Calculated properties

r²SCAN+rVV10 run on CuAlCOCl4 (P-1) finished: elastic constant C11 = 42.2 GPa, elastic constant C12 = 5.5 GPa, elastic constant C13 = 3.6 GPa, elastic constant C22 = 21.2 GPa, elastic constant C23 = 7.1 GPa, elastic constant C33 = 22.4 GPa
r2SCAN run on LaSc3Zn4 (#123) finished: elastic constant C11 = 138 GPa, elastic constant C12 = 16.3 GPa, elastic constant C13 = 52.6 GPa, elastic constant C33 = 102 GPa, elastic constant C44 = 41.8 GPa, elastic constant C66 = 18.4 GPa
r2SCAN run on Cu2CrTi3S8 (#166) finished: elastic constant C11 = 158 GPa, elastic constant C12 = 68.1 GPa, elastic constant C13 = 64.3 GPa, elastic constant C33 = 167 GPa, elastic constant C44 = 37.0 GPa, elastic constant C14 = 4.7 GPa
r²SCAN+rVV10 run on C24H38Cu4I6N4O4 (#2) finished: elastic constant C44 = 8.7 GPa, elastic constant C55 = 5.5 GPa, elastic constant C66 = 10.3 GPa, elastic constant C14 = 0.5 GPa, elastic constant C15 = 0.3 GPa, elastic constant C16 = -4.4 GPa
r2SCAN run on CaY2Ag2 (#127) (remark: elastically unstable) finished: elastic constant C11 = 54.5 GPa, elastic constant C12 = 60.4 GPa, elastic constant C13 = 45.9 GPa, elastic constant C33 = 60.4 GPa, elastic constant C44 = 14.3 GPa, elastic constant C66 = 11.0 GPa
r2SCAN run on strontium digermanide (SrGe2) (#166) finished: elastic constant C11 = 101 GPa, elastic constant C12 = 27.2 GPa, elastic constant C13 = 28.6 GPa, elastic constant C33 = 93.1 GPa, elastic constant C44 = 41.0 GPa, elastic constant C14 = 12.8 GPa
r2SCAN run on MgZrN2 (Pnma) finished: elastic constant C11 = 221 GPa, elastic constant C12 = 96.6 GPa, elastic constant C13 = 142 GPa, elastic constant C22 = 350 GPa, elastic constant C23 = 99.8 GPa, elastic constant C33 = 207 GPa
r2SCAN run on SrAg6Sb2 (P4/mmm) finished: elastic constant C11 = 95.1 GPa, elastic constant C12 = 18.4 GPa, elastic constant C13 = 59.9 GPa, elastic constant C33 = 85.2 GPa, elastic constant C44 = 12.3 GPa, elastic constant C66 = 6.9 GPa
r2SCAN run on Ba3Sr4Ca5 (#2) finished: elastic constant C11 = 21.1 GPa, elastic constant C12 = 5.2 GPa, elastic constant C13 = 4.5 GPa, elastic constant C22 = 22.9 GPa, elastic constant C23 = 9.7 GPa, elastic constant C33 = 21.9 GPa
r²SCAN+rVV10 run on C13H14O4 (#2) finished: elastic constant C11 = 15.6 GPa, elastic constant C12 = 11.4 GPa, elastic constant C13 = 12.0 GPa, elastic constant C22 = 28.7 GPa, elastic constant C23 = 13.6 GPa, elastic constant C33 = 21.7 GPa
r2SCAN run on B3AsO6 (C2) finished: elastic constant C44 = 22.7 GPa, elastic constant C55 = 72.2 GPa, elastic constant C66 = 89.7 GPa, elastic constant C15 = -37.1 GPa, elastic constant C25 = 10.3 GPa, elastic constant C35 = -38.7 GPa
r2SCAN run on Co3VSe4 (#160) finished: elastic constant C11 = 70.0 GPa, elastic constant C12 = 26.9 GPa, elastic constant C13 = 21.7 GPa, elastic constant C33 = 61.5 GPa, elastic constant C44 = 24.3 GPa, elastic constant C14 = 2.2 GPa
r2SCAN run on Dy2CuGe4O12 (P-1) finished: elastic constant C11 = 135 GPa, elastic constant C12 = 75.8 GPa, elastic constant C13 = 86.1 GPa, elastic constant C22 = 177 GPa, elastic constant C23 = 84.9 GPa, elastic constant C33 = 200 GPa
r2SCAN run on NiPtGa (#12) finished: elastic constant C44 = 96.2 GPa, elastic constant C55 = 46.7 GPa, elastic constant C66 = 88.8 GPa, elastic constant C15 = 0.9 GPa, elastic constant C25 = -2.0 GPa, elastic constant C35 = -11.4 GPa
r2SCAN run on silver gallate (AgGaO2) (#122) finished: elastic constant C11 = 148 GPa, elastic constant C12 = 126 GPa, elastic constant C13 = 104 GPa, elastic constant C33 = 112 GPa, elastic constant C44 = 8.3 GPa, elastic constant C66 = 36.8 GPa
r2SCAN run on MoCo2B4 (#71) finished: elastic constant C11 = 583 GPa, elastic constant C12 = 190 GPa, elastic constant C13 = 182 GPa, elastic constant C22 = 554 GPa, elastic constant C23 = 183 GPa, elastic constant C33 = 656 GPa
r2SCAN run on Nb5SiB2 T2 phase finished: elastic constant C11 = 454 GPa, elastic constant C12 = 109 GPa, elastic constant C13 = 128 GPa, elastic constant C33 = 407 GPa, elastic constant C44 = 165 GPa, elastic constant C66 = 143 GPa
r²SCAN+U run on TiNb3O6 (#148) finished: elastic constant C15 = -19.3 GPa
r²SCAN+rVV10 run on C7H4Ag2O6S (#2) finished: elastic constant C44 = 2.2 GPa, elastic constant C55 = 18.3 GPa, elastic constant C66 = 9.8 GPa, elastic constant C14 = -1.4 GPa, elastic constant C15 = -9.0 GPa, elastic constant C16 = 12.0 GPa
r2SCAN run on rubidium polyphosphate (RbPO3) (#14) finished: elastic constant C11 = 42.5 GPa, elastic constant C12 = 15.8 GPa, elastic constant C13 = 21.0 GPa, elastic constant C22 = 66.1 GPa, elastic constant C23 = 19.9 GPa, elastic constant C33 = 47.1 GPa
r²SCAN+U run on SrMnSeO6 (#149) finished: elastic constant C11 = 261 GPa, elastic constant C12 = 105 GPa, elastic constant C13 = 61.0 GPa, elastic constant C33 = 147 GPa, elastic constant C44 = 47.6 GPa, elastic constant C15 = -21.0 GPa
r2SCAN run on Zr2Ni2P3 (#12) finished: elastic constant C46 = -13.0 GPa
r2SCAN run on β-strontium imide finished: elastic constant C11 = 118 GPa, elastic constant C12 = 37.0 GPa, elastic constant C13 = 24.3 GPa, elastic constant C22 = 122 GPa, elastic constant C23 = 48.4 GPa, elastic constant C33 = 65.9 GPa
r2SCAN run on Sc8IrGa2 (#12) finished: elastic constant C46 = 2.4 GPa